DFT results

O8 P2 Pu1 Rb3 (space group C2/m) by r2SCAN+U → cell volume 472.6 Å³, number of atoms in the cell 28
Cl3 Cs1 In1 (space group I4/m) by RPBE → unit cell volume (Z = 20) 3800 Å³
Al1 Ga3 Se8 (space group P1) by r2SCAN+D3(BJ) → volume of the conventional unit cell 309.2 Å³, number of atoms in the cell 12
Mg2HgZn2Te5 (space group R3m) by r2SCAN+SOC → cell volume (hexagonal axes, 30 atoms) 958.3 Å³